Simulation summary

Q: What does r2SCAN give for monoclinic aluminum oxide (Al$_{2}$O$_{3}$) (C2/m, no. 12) (300 K)?
A: The phonon frequency at 50% of cumulative κ$_{lat}$ (grain size 100 nm) is 150 cm⁻¹ and the phonon frequency at 90% of cumulative κ$_{lat}$ (grain size 100 nm) is 325 cm⁻¹.

Q: What does r2SCAN give for orthorhombic lanthanum copper silicide (La$_{2}$Cu$_{3}$Si) (Fmmm, no. 69)?
A: The B$_{0}$ is 78 GPa.

Q: What does HSE06 give for orthorhombic bismuth indium telluride (BiIn$_{3}$Te$_{4}$) (Immm, no. 71)?
A: The theoretical E$_{g}$ is 0.00 eV.

Q: What does r2SCAN give for tetragonal platinum gallium silicide (Pt$_{5}$GaSi) (P4/mmm, no. 123)?
A: The N(E$_{F}$) is 0.45 per eV per atom.

Q: What does r2SCAN give for hexagonal vanadium gallium carbide (V$_{4}$GaC$_{3}$) (P6$_{3}$/mmc, no. 194)?
A: The V 3d orbital occupancy per atom is 3.8, the occupied V 3d band centre relative to E$_{F}$ is -3.27 eV, the Ga 4s orbital occupancy per atom is 1.2, the occupied Ga 4s band centre relative to E$_{F}$ is -6.75 eV, the Ga 4p orbital occupancy per atom is 2.3 and the occupied Ga 4p band centre relative to E$_{F}$ is -3.67 eV.

Q: What does r2SCAN-L give for a (110) slab of monoclinic platinum nickel antimonide (PtNiSb$_{4}$) (P2/m, no. 10) (t$_{film}$ = 9.5 Å) (remark: doubtful: it includes the strain energy of another functional's geometry)?
A: The γ$_{surf}$ is 0.62 J m⁻².

Task: estimate the r2SCAN result for orthorhombic lead oxide (PbO) (P2$_{1}$2$_{1}$2$_{1}$, no. 19).
Answer: mean Pb Bader volume 24.4 Å^3 and mean O Bader volume 15.2 Å^3

Task: estimate the r2SCAN result for orthorhombic barium lead zirconium oxide (BaPbZr$_{2}$O$_{6}$) (Amm2, no. 38).
Answer: cell volume per atom 14.8 Å^3/atom

Q: What does r2SCAN + SOC give for n-type carriers in tetragonal Nd$_{2}$O$_{2}$Te (I4/mmm, no. 139)?
A: The absolute Seebeck coefficient S(T = 900 K) at doping level N = 1e+18 cm⁻³ is -790 μV K⁻¹, the absolute Seebeck coefficient S(T = 900 K) at doping level N = 1e+19 cm⁻³ is -591 μV K⁻¹, the absolute Seebeck coefficient S(T = 900 K) at doping level N = 1e+20 cm⁻³ is -392 μV K⁻¹ and the absolute Seebeck coefficient S(T = 900 K) at doping level N = 1e+21 cm⁻³ is -187 μV K⁻¹.

Q: What does r2SCAN give for rhombohedral magnesium rhodium tin oxide (MgRh$_{2}$SnO$_{6}$) (R3, no. 146) (300 K)?
A: The Λ$_{median}$ of heat-carrying phonons is 150 nm, the median group velocity of heat-carrying phonons is 3.5 km s⁻¹ and the median lifetime of the phonons responsible for heat conduction is 36 ps.

Q: What does HSE06 + SOC give for electrons in Ba2Sn3O8 (C2/m)?
A: The absolute Seebeck coefficient S(T = 900 K) at doping level N = 1e+18 cm⁻³ is -513 μV K⁻¹, the absolute Seebeck coefficient S(T = 900 K) at doping level N = 1e+19 cm⁻³ is -317 μV K⁻¹ and the absolute Seebeck coefficient S(T = 900 K) at doping level N = 1e+20 cm⁻³ is -139 μV K⁻¹.

Task: estimate the HSE06 result for a Sn substitutional on Si in low quartz (SiO$_{2}$).
Answer: (0/−) defect level above the top of the valence band 6.23 eV and (0/−) defect level below the bottom of the conduction band 1.56 eV

Task: estimate the r2SCAN result for orthorhombic Tm-Pd-Zn compound TmPdZn (Pnma, no. 62).
Answer: B$_{0}$ 104 GPa

Task: estimate the r2SCAN result for cubic nickel titanium telluride (Ni$_{3}$TiTe$_{4}$) (P-43m, no. 215).
Answer: total magnetic moment per atom 0.00 μB per atom

Task: estimate the r2SCAN result for rhombohedral Y$_{8}$C$_{3}$OS$_{3}$ (R-3m, no. 166).
Answer: ε$_{2}$^inter(0.5 eV) 31, ε$_{2}$^inter(0.75 eV) 18, ε$_{2}$^inter(1 eV) 6.9, ε$_{2}$^inter(1.25 eV) 5.1, ε$_{2}$^inter(1.5 eV) 3.7 and ε$_{2}$^inter(2 eV) 6.4

Task: estimate the r2SCAN result for cubic ordered Ba$_{0.125}$Sr$_{0.875}$ (Fm-3m, no. 225).
Answer: Ba 5d partial density of states at the Fermi level per eV per Ba atom 0.57 and Sr 4d partial density of states at the Fermi level per eV per Sr atom 0.71